DFT results

YHgIn2 (P4/mmm) was studied in r²SCAN, where its g(EF) equals 0.32 per eV per atom.
A neutral O vacancy (site 2 of 4) in Ba2MnAs2O8 (P-1) (26-atom cell) was studied in r²SCAN, where its total magnetic moment per cell equals 10 μ_B and its maximum atom-resolved spin moment equals 4.282 μ_B.
Ir7Sn (Fm-3m) was studied in PBEsol, where its aggregate shear-wave velocity VS equals 2.967 km s⁻¹ and its Debye temperature from elastic constants equals 402.0 K.
C12H16Cl4N2O6Pt (P-1) (at 4 GPa) was studied in HISS, where its average electron effective mass equals 1.49 mₑ.
CsRbBiSb (P212121) was studied in r²SCAN+rVV10, where its enthalpy of formation equals -0.54 eV per atom.
Within r²SCAN, ScRh2PtB (P4/mmm) is found to have an average QTAIM charge of Sc of 1.73 e, an average QTAIM charge of Rh of -0.49 e, an average QTAIM charge of Pt of -0.86 e and an average QTAIM charge of B of 0.12 e.
SrPt2Al4 (Pnma) was studied in r²SCAN, where its plasma frequency equals 4.04 eV, its RMS Fermi velocity equals 5.83 ×10⁵ m/s, its ρ0λ product equals 18.4 ×10⁻¹⁶ Ω m², its smallest principal plasma frequency equals 2.01 eV, its maximum plasma energy ħω_p equals 5.88 eV and its ρλ along the most favorable axis equals 9.25 ×10⁻¹⁶ Ω m².
SrCu (R-3m) was studied in vdW-DF2 (remark: doubtful), where its mean magnitude of the group velocity on the Fermi surface equals 5.021 10⁵ m/s.
The (0001) surface of Ac4Ir2Cl (R-3m) was studied in RPBE (remark: on (0001), next to Ac and Ir), where its activation barrier Ea for dissociating gaseous N2 on the surface, calculated with the RPBE functional equals 2.02 eV, its RPBE dissociative adsorption energy of N2 (adjacent fragments) equals 0.61 eV and its transition-state energy ETS for dissociative adsorption of N2 with the RPBE functional equals 2.022 eV.
Within r²SCAN, NbIr8 (I4/mmm) is found to have an average QTAIM charge of Nb of 1.65 e and an average QTAIM charge of Ir of -0.21 e.
Within a dielectric-dependent hybrid + spin-orbit coupling, LaLuO3/PbSnO3 on PbSnO3(001) is found to have a VBM of LaLuO3 relative to PbSnO3 of -0.142 eV, a computed bandgap of LaLuO3 of 6.577 eV and a computed bandgap of PbSnO3 of 3.003 eV.
Ta4Nb2Mo (P-1) was studied in r²SCAN, where its color coordinate L* equals 77, its CIELAB a* equals 1, its b* coordinate in CIELAB colour space equals 1 and its chroma C* equals 1.
Within r²SCAN, Ag3Au12Sn (P4/mmm) is found to have an enthalpy of formation of -0.03 eV per atom.
Within r²SCAN, BaCa2Au4 (Immm) is found to have a V/N of 26.6 Å³/atom.
Within r²SCAN, Cu3PS4 (I-42m) is found to have a stiffness matrix element C11 of 121 GPa, a stiffness matrix element C12 of 70.0 GPa, a stiffness matrix element C13 of 74.1 GPa, a stiffness matrix element C33 of 119 GPa, a stiffness matrix element C44 of 51.7 GPa and a stiffness matrix element C66 of 49.3 GPa.
Within r²SCAN+rVV10, ZnGa2Se4 (C2) is found to have a net spin moment of 0.00 Bohr magnetons per atom.